a learned potential, harmonic, on a structure that the potential relaxed and DFT didn't gives rhombohedral ScCs$_{3}$Ge$_{3}$Cl$_{12}$ [R3m] a lowest zone-center optical phonon frequency (MLIP, imaginary shown as negative) of 21 cm⁻¹, a maximum phonon frequency at Γ from a machine-learned interatomic potential (no NAC) of 337 cm⁻¹, a lowest cell-doubling zone-boundary phonon frequency (MLIP, imaginary modes shown as negative) of 11 cm⁻¹, a MLIP minimum phonon frequency ω$_{min}$ (negative if imaginary, otherwise 0) of 0 cm⁻¹, a MLIP maximum phonon frequency of 351 cm⁻¹ and a MLIP-predicted mean phonon wavenumber of 126 cm⁻¹. a learned potential, harmonic, on a structure that the potential relaxed and DFT didn't predicts that tetragonal Tc$_{2}$TiZr$_{2}$ [I4mm] has a lowest zone-center optical phonon frequency (MLIP, imaginary shown as negative) of 80 cm⁻¹, a maximum phonon frequency at Γ from a machine-learned interatomic potential (no NAC) of 287 cm⁻¹, a lowest cell-doubling zone-boundary phonon frequency (MLIP, imaginary modes shown as negative) of 41 cm⁻¹, a MLIP minimum phonon frequency ω$_{min}$ (negative if imaginary, otherwise 0) of 0 cm⁻¹, a MLIP maximum phonon frequency of 291 cm⁻¹ and a MLIP-predicted mean phonon wavenumber of 169 cm⁻¹. a learned potential, harmonic, on a structure that the potential relaxed and DFT didn't predicts that cubic InPd$_{2}$Sc [Fm-3m] has a lowest zone-center optical phonon frequency (MLIP, imaginary shown as negative) of 99 cm⁻¹, a maximum phonon frequency at Γ from a machine-learned interatomic potential (no NAC) of 225 cm⁻¹, a lowest cell-doubling zone-boundary phonon frequency (MLIP, imaginary modes shown as negative) of 66 cm⁻¹, a MLIP minimum phonon frequency ω$_{min}$ (negative if imaginary, otherwise 0) of 0 cm⁻¹, a MLIP maximum phonon frequency of 241 cm⁻¹ and a MLIP-predicted mean phonon wavenumber of 135 cm⁻¹. a learned potential, harmonic, on a structure that the potential relaxed and DFT didn't gives tetragonal Sn$_{2}$Mg$_{2}$Sr [P4/nmm] (element: Sr) a lowest zone-center optical phonon frequency (MLIP, imaginary shown as negative) of -25 cm⁻¹, a maximum phonon frequency at Γ from a machine-learned interatomic potential (no NAC) of 297 cm⁻¹, a lowest cell-doubling zone-boundary phonon frequency (MLIP, imaginary modes shown as negative) of -30 cm⁻¹, a MLIP minimum phonon frequency ω$_{min}$ (negative if imaginary, otherwise 0) of -30 cm⁻¹ and a MLIP maximum phonon frequency of 298 cm⁻¹. PET-MAD, harmonic, on a structure that the potential relaxed and DFT didn't predicts that monoclinic Na$_{5}$KP$_{2}$O$_{8}$ [C2] has a lowest zone-center optical phonon frequency (MLIP, imaginary shown as negative) of 40 cm⁻¹, a maximum phonon frequency at Γ from a machine-learned interatomic potential (no NAC) of 1059 cm⁻¹, a lowest cell-doubling zone-boundary phonon frequency (MLIP, imaginary modes shown as negative) of -33 cm⁻¹, a MLIP minimum phonon frequency ω$_{min}$ (negative if imaginary, otherwise 0) of -33 cm⁻¹ and a MLIP maximum phonon frequency of 1085 cm⁻¹. a learned potential, harmonic, on a structure that the potential relaxed and DFT didn't predicts that triclinic Sn$_{2}$InCsTe$_{6}$ [P1] (element: Cs) has a lowest zone-center optical phonon frequency (MLIP, imaginary shown as negative) of 32 cm⁻¹, a maximum phonon frequency at Γ from a machine-learned interatomic potential (no NAC) of 202 cm⁻¹, a lowest cell-doubling zone-boundary phonon frequency (MLIP, imaginary modes shown as negative) of 19 cm⁻¹, a MLIP minimum phonon frequency ω$_{min}$ (negative if imaginary, otherwise 0) of 0 cm⁻¹, a MLIP maximum phonon frequency of 208 cm⁻¹ and a MLIP-predicted mean phonon wavenumber of 98 cm⁻¹. a learned potential, harmonic, on a structure that the potential relaxed and DFT didn't gives ScNb2As [Cmcm] a lowest zone-center optical phonon frequency (MLIP, imaginary shown as negative) of 79 cm⁻¹, a maximum phonon frequency at Γ from a machine-learned interatomic potential (no NAC) of 267 cm⁻¹, a lowest cell-doubling zone-boundary phonon frequency (MLIP, imaginary modes shown as negative) of 43 cm⁻¹, a MLIP minimum phonon frequency ω$_{min}$ (negative if imaginary, otherwise 0) of 0 cm⁻¹, a MLIP maximum phonon frequency of 267 cm⁻¹ and a MLIP-predicted mean phonon wavenumber of 187 cm⁻¹. a learned potential, harmonic, on a structure that the potential relaxed and DFT didn't gives monoclinic RhRuSb$_{2}$ [P2$_{1}$/m] (element: Sb) a lowest zone-center optical phonon frequency (MLIP, imaginary shown as negative) of 83 cm⁻¹, a maximum phonon frequency at Γ from a machine-learned interatomic potential (no NAC) of 252 cm⁻¹, a lowest cell-doubling zone-boundary phonon frequency (MLIP, imaginary modes shown as negative) of 55 cm⁻¹, a MLIP minimum phonon frequency ω$_{min}$ (negative if imaginary, otherwise 0) of 0 cm⁻¹, a MLIP maximum phonon frequency of 261 cm⁻¹ and a MLIP-predicted mean phonon wavenumber of 162 cm⁻¹. a learned potential, harmonic, on a structure that the potential relaxed and DFT didn't predicts that orthorhombic lithium borofluoride (LiBF$_{4}$) [Pnma] has a lowest zone-center optical phonon frequency (MLIP, imaginary shown as negative) of -111 cm⁻¹, a maximum phonon frequency at Γ from a machine-learned interatomic potential (no NAC) of 1183 cm⁻¹, a lowest cell-doubling zone-boundary phonon frequency (MLIP, imaginary modes shown as negative) of -109 cm⁻¹, a MLIP minimum phonon frequency ω$_{min}$ (negative if imaginary, otherwise 0) of -111 cm⁻¹ and a MLIP maximum phonon frequency of 1216 cm⁻¹. a learned potential, harmonic, on a structure that the potential relaxed and DFT didn't predicts that tetragonal VCa$_{2}$O$_{3}$N [I4mm] has a lowest zone-center optical phonon frequency (MLIP, imaginary shown as negative) of 26 cm⁻¹, a maximum phonon frequency at Γ from a machine-learned interatomic potential (no NAC) of 888 cm⁻¹, a lowest cell-doubling zone-boundary phonon frequency (MLIP, imaginary modes shown as negative) of -151 cm⁻¹, a MLIP minimum phonon frequency ω$_{min}$ (negative if imaginary, otherwise 0) of -151 cm⁻¹ and a MLIP maximum phonon frequency of 939 cm⁻¹. a learned potential, harmonic, on a structure that the potential relaxed and DFT didn't predicts that monoclinic Ca$_{2}$LiSiN$_{3}$ [C2/m] has a lowest zone-center optical phonon frequency (MLIP, imaginary shown as negative) of -5 cm⁻¹, a maximum phonon frequency at Γ from a machine-learned interatomic potential (no NAC) of 898 cm⁻¹, a lowest cell-doubling zone-boundary phonon frequency (MLIP, imaginary modes shown as negative) of -43 cm⁻¹, a MLIP minimum phonon frequency ω$_{min}$ (negative if imaginary, otherwise 0) of -43 cm⁻¹ and a MLIP maximum phonon frequency of 1011 cm⁻¹. a learned potential, harmonic, on a structure that the potential relaxed and DFT didn't predicts that K2BaS2O8 [R-3m] has a lowest zone-center optical phonon frequency (MLIP, imaginary shown as negative) of 64 cm⁻¹, a maximum phonon frequency at Γ from a machine-learned interatomic potential (no NAC) of 1155 cm⁻¹, a lowest cell-doubling zone-boundary phonon frequency (MLIP, imaginary modes shown as negative) of 45 cm⁻¹, a MLIP minimum phonon frequency ω$_{min}$ (negative if imaginary, otherwise 0) of 0 cm⁻¹, a MLIP maximum phonon frequency of 1212 cm⁻¹ and a MLIP-predicted mean phonon wavenumber of 445 cm⁻¹. a learned potential, harmonic, on a structure that the potential relaxed and DFT didn't gives cubic Pb$_{13}$Rh$_{2}$Ni$_{2}$Y$_{3}$ [P4$_{2}$32] (element: Y) a lowest zone-center optical phonon frequency (MLIP, imaginary shown as negative) of -17 cm⁻¹, a maximum phonon frequency at Γ from a machine-learned interatomic potential (no NAC) of 182 cm⁻¹, a lowest cell-doubling zone-boundary phonon frequency (MLIP, imaginary modes shown as negative) of -14 cm⁻¹, a MLIP minimum phonon frequency ω$_{min}$ (negative if imaginary, otherwise 0) of -17 cm⁻¹ and a MLIP maximum phonon frequency of 182 cm⁻¹. a learned potential, harmonic, on a structure that the potential relaxed and DFT didn't predicts that orthorhombic Cr$_{4}$Al$_{2}$Cs$_{3}$F$_{21}$ [C222$_{1}$] has a lowest zone-center optical phonon frequency (MLIP, imaginary shown as negative) of 26 cm⁻¹, a maximum phonon frequency at Γ from a machine-learned interatomic potential (no NAC) of 721 cm⁻¹, a lowest cell-doubling zone-boundary phonon frequency (MLIP, imaginary modes shown as negative) of -52 cm⁻¹, a MLIP minimum phonon frequency ω$_{min}$ (negative if imaginary, otherwise 0) of -52 cm⁻¹ and a MLIP maximum phonon frequency of 734 cm⁻¹. PET-MAD, harmonic (on a structure that the potential relaxed and DFT didn't) predicts that CuAuBr4 [P42/m] has a lowest zone-center optical phonon frequency (MLIP, imaginary shown as negative) of 24 cm⁻¹, a maximum phonon frequency at Γ from a machine-learned interatomic potential (no NAC) of 226 cm⁻¹, a lowest cell-doubling zone-boundary phonon frequency (MLIP, imaginary modes shown as negative) of 9 cm⁻¹, a MLIP minimum phonon frequency ω$_{min}$ (negative if imaginary, otherwise 0) of 0 cm⁻¹, a MLIP maximum phonon frequency of 226 cm⁻¹ and a MLIP-predicted mean phonon wavenumber of 114 cm⁻¹. a learned potential, harmonic, on a structure that the potential relaxed and DFT didn't gives monoclinic Hf$_{2}$LiCsS$_{5}$ [Cm] a lowest zone-center optical phonon frequency (MLIP, imaginary shown as negative) of 31 cm⁻¹, a maximum phonon frequency at Γ from a machine-learned interatomic potential (no NAC) of 420 cm⁻¹, a lowest cell-doubling zone-boundary phonon frequency (MLIP, imaginary modes shown as negative) of 17 cm⁻¹, a MLIP minimum phonon frequency ω$_{min}$ (negative if imaginary, otherwise 0) of 0 cm⁻¹, a MLIP maximum phonon frequency of 439 cm⁻¹ and a MLIP-predicted mean phonon wavenumber of 202 cm⁻¹. a learned potential, harmonic, on a structure that the potential relaxed and DFT didn't predicts that Ca2BiI [R-3m] has a lowest zone-center optical phonon frequency (MLIP, imaginary shown as negative) of 44 cm⁻¹, a maximum phonon frequency at Γ from a machine-learned interatomic potential (no NAC) of 203 cm⁻¹, a lowest cell-doubling zone-boundary phonon frequency (MLIP, imaginary modes shown as negative) of 28 cm⁻¹, a MLIP minimum phonon frequency ω$_{min}$ (negative if imaginary, otherwise 0) of 0 cm⁻¹, a MLIP maximum phonon frequency of 213 cm⁻¹ and a MLIP-predicted mean phonon wavenumber of 107 cm⁻¹. a learned potential, harmonic, on a structure that the potential relaxed and DFT didn't predicts that hexagonal Ru$_{3}$Hf$_{3}$SbAs$_{2}$ [P-62m] has a lowest zone-center optical phonon frequency (MLIP, imaginary shown as negative) of -27 cm⁻¹, a maximum phonon frequency at Γ from a machine-learned interatomic potential (no NAC) of 272 cm⁻¹, a lowest cell-doubling zone-boundary phonon frequency (MLIP, imaginary modes shown as negative) of 41 cm⁻¹, a MLIP minimum phonon frequency ω$_{min}$ (negative if imaginary, otherwise 0) of -27 cm⁻¹ and a MLIP maximum phonon frequency of 292 cm⁻¹. a learned potential, harmonic, on a structure that the potential relaxed and DFT didn't gives trigonal SnRu$_{4}$Ta$_{3}$As$_{2}$ [P3m1] (element: Sn) a lowest zone-center optical phonon frequency (MLIP, imaginary shown as negative) of 64 cm⁻¹, a maximum phonon frequency at Γ from a machine-learned interatomic potential (no NAC) of 266 cm⁻¹, a lowest cell-doubling zone-boundary phonon frequency (MLIP, imaginary modes shown as negative) of 30 cm⁻¹, a MLIP minimum phonon frequency ω$_{min}$ (negative if imaginary, otherwise 0) of 0 cm⁻¹, a MLIP maximum phonon frequency of 272 cm⁻¹ and a MLIP-predicted mean phonon wavenumber of 162 cm⁻¹. a learned potential, harmonic, on a structure that the potential relaxed and DFT didn't predicts that CaPt3As [P4/nmm] (element: Pt) has a lowest zone-center optical phonon frequency (MLIP, imaginary shown as negative) of 40 cm⁻¹, a maximum phonon frequency at Γ from a machine-learned interatomic potential (no NAC) of 318 cm⁻¹, a lowest cell-doubling zone-boundary phonon frequency (MLIP, imaginary modes shown as negative) of 37 cm⁻¹, a MLIP minimum phonon frequency ω$_{min}$ (negative if imaginary, otherwise 0) of 0 cm⁻¹, a MLIP maximum phonon frequency of 319 cm⁻¹ and a MLIP-predicted mean phonon wavenumber of 142 cm⁻¹. a learned potential, harmonic, on a structure that the potential relaxed and DFT didn't predicts that cubic OsGd$_{2}$H$_{6}$ [Fm-3m] (element: H) has a lowest zone-center optical phonon frequency (MLIP, imaginary shown as negative) of 127 cm⁻¹, a maximum phonon frequency at Γ from a machine-learned interatomic potential (no NAC) of 1775 cm⁻¹, a lowest cell-doubling zone-boundary phonon frequency (MLIP, imaginary modes shown as negative) of 53 cm⁻¹, a MLIP minimum phonon frequency ω$_{min}$ (negative if imaginary, otherwise 0) of 0 cm⁻¹, a MLIP maximum phonon frequency of 1775 cm⁻¹ and a MLIP-predicted mean phonon wavenumber of 734 cm⁻¹. a learned potential, harmonic, on a structure that the potential relaxed and DFT didn't gives orthorhombic cesium diiodobromide (CsI$_{2}$Br) [Pnma] a lowest zone-center optical phonon frequency (MLIP, imaginary shown as negative) of 28 cm⁻¹, a maximum phonon frequency at Γ from a machine-learned interatomic potential (no NAC) of 169 cm⁻¹, a lowest cell-doubling zone-boundary phonon frequency (MLIP, imaginary modes shown as negative) of 17 cm⁻¹, a MLIP minimum phonon frequency ω$_{min}$ (negative if imaginary, otherwise 0) of 0 cm⁻¹, a MLIP maximum phonon frequency of 184 cm⁻¹ and a MLIP-predicted mean phonon wavenumber of 71 cm⁻¹. a learned potential, harmonic, on a structure that the potential relaxed and DFT didn't predicts that orthorhombic AuNa$_{2}$CsTe$_{2}$ [Cmcm] (element: Cs) has a lowest zone-center optical phonon frequency (MLIP, imaginary shown as negative) of -19 cm⁻¹, a maximum phonon frequency at Γ from a machine-learned interatomic potential (no NAC) of 210 cm⁻¹, a lowest cell-doubling zone-boundary phonon frequency (MLIP, imaginary modes shown as negative) of -20 cm⁻¹, a MLIP minimum phonon frequency ω$_{min}$ (negative if imaginary, otherwise 0) of -20 cm⁻¹ and a MLIP maximum phonon frequency of 213 cm⁻¹. a learned potential, harmonic, on a structure that the potential relaxed and DFT didn't predicts that tetragonal In$_{4}$Au$_{3}$La [P4/mmm] (element: La) has a lowest zone-center optical phonon frequency (MLIP, imaginary shown as negative) of 37 cm⁻¹, a maximum phonon frequency at Γ from a machine-learned interatomic potential (no NAC) of 169 cm⁻¹, a lowest cell-doubling zone-boundary phonon frequency (MLIP, imaginary modes shown as negative) of 24 cm⁻¹, a MLIP minimum phonon frequency ω$_{min}$ (negative if imaginary, otherwise 0) of 0 cm⁻¹, a MLIP maximum phonon frequency of 187 cm⁻¹ and a MLIP-predicted mean phonon wavenumber of 102 cm⁻¹.